Calculated properties

When Zr6GaSn [P-6m2] is calculated with PET-OMat-S (machine-learned potential), the unit-cell volume is 173.0 Å³ and the number of atoms in the cell is 8. We ran r2SCAN+rVV10 on Sr2PI [R-3m] and found that its unit cell volume (hexagonal axes) is 409.4 Å³, its number of atoms in the cell is 12 and its volume per atom is 34.12 Å³.